DFT results

Within r2SCAN+U, Sr3CaCoO6 (R-3c) is found to have a field gradient Vzz (Sr) of -8.41 ×10²¹ V/m², a field gradient's asymmetry (Sr) of 0.42, a quadrupole coupling size (Sr) of 62.0 MHz, a highest NQR line (Sr) of 10.2 MHz, a field gradient Vzz (Ca) of -7.35 ×10²¹ V/m² and a field gradient's asymmetry (Ca) of 0.03. ScMg2Cu3 (P4/mmm) was studied in r2SCAN meta-GGA, where its field gradient Vzz (Sc) equals -0.43 ×10²¹ V/m², its field gradient's asymmetry (Sc) equals 0.00, its quadrupole coupling size (Sc) equals 2.28 MHz, its highest NQR line (Sc) equals 0.489 MHz, its field gradient Vzz (Mg) equals -0.19 ×10²¹ V/m² and its field gradient's asymmetry (Mg) equals 0.00. Within r2SCAN+rVV10, rhombohedral RbIn2AcI6 (R3) is found to have a field gradient Vzz (Rb) of 2.09 ×10²¹ V/m², a field gradient's asymmetry (Rb) of 0.00, a quadrupole coupling size (Rb) of 6.75 MHz, a highest NQR line (Rb) of 3.38 MHz, a field gradient Vzz (Ac) of -0.31 ×10²¹ V/m² and a field gradient's asymmetry (Ac) of 0.00. Within r2SCAN+rVV10, triclinic C26H36N4O8Zn (P-1) is found to have a field gradient Vzz (Zn) of -3.52 ×10²¹ V/m², a field gradient's asymmetry (Zn) of 0.25, a quadrupole coupling size (Zn) of 10.4 MHz and a highest NQR line (Zn) of 3.08 MHz. trigonal RbYPuCl6 (P-31c) was studied in r2SCAN+U, where its field gradient Vzz (Cl) equals -3.23 ×10²¹ V/m², its field gradient's asymmetry (Cl) equals 0.72, its quadrupole coupling size (Cl) equals 6.39 MHz and its highest NQR line (Cl) equals 3.46 MHz. Within r2SCAN+rVV10, monoclinic Rb2MnNp2S6 (C2/m) is found to have a field gradient Vzz (Rb) of -6.25 ×10²¹ V/m², a field gradient's asymmetry (Rb) of 0.07, a quadrupole coupling size (Rb) of 20.2 MHz, a highest NQR line (Rb) of 10.1 MHz, a field gradient Vzz (Mn) of -1.24 ×10²¹ V/m² and a field gradient's asymmetry (Mn) of 1. trigonal Ba3Fe2TcO9 (P-3m1) was studied in r2SCAN+U, where its field gradient Vzz (Fe) equals 1.52 ×10²¹ V/m² and its field gradient's asymmetry (Fe) equals 0.00. Sc8P3NS3 (R-3m) was studied in r2SCAN meta-GGA, where its field gradient Vzz (P) equals 0.67 ×10²¹ V/m², its field gradient's asymmetry (P) equals 0.88, its field gradient Vzz (N) equals 0.27 ×10²¹ V/m², its field gradient's asymmetry (N) equals 0.00, its quadrupole coupling size (N) equals 0.136 MHz and its highest NQR line (N) equals 0.102 MHz. Within r2SCAN meta-GGA, ScAu5Zn4 (P4/mmm) is found to have a field gradient Vzz (Sc) of -0.86 ×10²¹ V/m², a field gradient's asymmetry (Sc) of 0.00, a quadrupole coupling size (Sc) of 4.56 MHz and a highest NQR line (Sc) of 0.977 MHz. Sr2Pd2Ga (Immm) was studied in r2SCAN meta-GGA, where its field gradient Vzz (Sr) equals -5.70 ×10²¹ V/m², its field gradient's asymmetry (Sr) equals 0.49, its quadrupole coupling size (Sr) equals 42.0 MHz, its highest NQR line (Sr) equals 6.87 MHz, its field gradient Vzz (Pd) equals -9.44 ×10²¹ V/m² and its field gradient's asymmetry (Pd) equals 0.80. orthorhombic Ba(OCN)I (Pnma) was studied in r2SCAN meta-GGA, where its field gradient Vzz (Ba) equals 6.85 ×10²¹ V/m², its field gradient's asymmetry (Ba) equals 0.24, its quadrupole coupling size (Ba) equals 39.1 MHz, its highest NQR line (Ba) equals 19.7 MHz, its field gradient Vzz (C) equals -3.07 ×10²¹ V/m² and its field gradient's asymmetry (C) equals 0.17. monoclinic Ti5NbC3 (C2/m) was studied in r2SCAN meta-GGA, where its field gradient Vzz (Nb) equals 15.7 ×10²¹ V/m², its field gradient's asymmetry (Nb) equals 0.84, its quadrupole coupling size (Nb) equals 121 MHz and its highest NQR line (Nb) equals 19.0 MHz. K3NpPu3Te8 (R-3m) was studied in r2SCAN+rVV10, where its field gradient Vzz (K) equals -0.79 ×10²¹ V/m², its field gradient's asymmetry (K) equals 0.16, its quadrupole coupling size (K) equals 1.15 MHz and its highest NQR line (K) equals 0.579 MHz. Within r2SCAN+rVV10, monoclinic Rb3GaS3 (C2/m) is found to have a field gradient Vzz (Ga) of 6.33 ×10²¹ V/m², a field gradient's asymmetry (Ga) of 0.61, a quadrupole coupling size (Ga) of 26.2 MHz and a highest NQR line (Ga) of 13.9 MHz. Within r2SCAN meta-GGA, tetragonal EuRu2Ge2 (I4/mmm) is found to have a field gradient Vzz (Eu) of -18.3 ×10²¹ V/m², a field gradient's asymmetry (Eu) of 0.00, a quadrupole coupling size (Eu) of 399 MHz, a highest NQR line (Eu) of 120 MHz, a field gradient Vzz (Ru) of 5.99 ×10²¹ V/m² and a field gradient's asymmetry (Ru) of 0.00. Within r2SCAN+rVV10, CrPTeS3 (C2/m) is found to have a field gradient Vzz (Cr) of -2.83 ×10²¹ V/m², a field gradient's asymmetry (Cr) of 0.15, a quadrupole coupling size (Cr) of 10.3 MHz, a highest NQR line (Cr) of 5.16 MHz, a field gradient Vzz (P) of 2.06 ×10²¹ V/m² and a field gradient's asymmetry (P) of 0.49.